formula; space group; theory; result
ZrFe2P2; P-3m1, No. 164; r2SCAN; "mean Zr Bader volume 13.3 Å^3; mean Fe Bader volume 11.7 Å^3; mean P Bader volume 18.6 Å^3"
K3Na2HgF9; P-3m1, No. 164; r2SCAN; "mean K Bader volume 20.8 Å^3; mean Na Bader volume 7.4 Å^3; mean Hg Bader volume 14.1 Å^3; mean F Bader volume 16.8 Å^3"
ZrGeSeS3; Cmc2_1, No. 36; r2SCAN+rVV10; "mean Zr Bader volume 12.5 Å^3; mean Ge Bader volume 16.8 Å^3; mean Se Bader volume 29.6 Å^3; mean S Bader volume 25.2 Å^3"
BaZnIn3; I-4m2, No. 119; r2SCAN; "mean Ba Bader volume 29.3 Å^3; mean Zn Bader volume 23.0 Å^3; mean In Bader volume 29.3 Å^3"
Bi2OF4; C2/c, No. 15; r2SCAN; "mean Bi Bader volume 17.0 Å^3; mean O Bader volume 11.7 Å^3; mean F Bader volume 13.2 Å^3"
CsPtAtO6; P312, No. 149; r2SCAN; "mean Cs Bader volume 37.1 Å^3; mean Pt Bader volume 12.2 Å^3; mean At Bader volume 12.8 Å^3; mean O Bader volume 15.8 Å^3"
C2H4N4O; P21/c; r2SCAN+rVV10; "mean C Bader volume 6.5 Å^3; mean H Bader volume 4.3 Å^3; mean O Bader volume 17.1 Å^3; mean N Bader volume 13.8 Å^3"
La2Pd3Zn2; Cmcm, No. 63; r2SCAN; "mean La Bader volume 22.0 Å^3; mean Pd Bader volume 23.9 Å^3; mean Zn Bader volume 15.8 Å^3"
Cu6AuZn2; C2/m, No. 12; r2SCAN; "mean Cu Bader volume 11.9 Å^3; mean Au Bader volume 18.7 Å^3; mean Zn Bader volume 11.6 Å^3"
CoIr2; Cm, No. 8; r2SCAN; "mean Co Bader volume 10.0 Å^3; mean Ir Bader volume 15.1 Å^3"
Y4RhBi; P21/m; r2SCAN; "mean Y Bader volume 21.3 Å^3; mean Rh Bader volume 37.9 Å^3; mean Bi Bader volume 46.3 Å^3"
Rh2Ir3Cu; C2/c; r2SCAN; "mean Rh Bader volume 13.5 Å^3; mean Ir Bader volume 15.0 Å^3; mean Cu Bader volume 10.4 Å^3"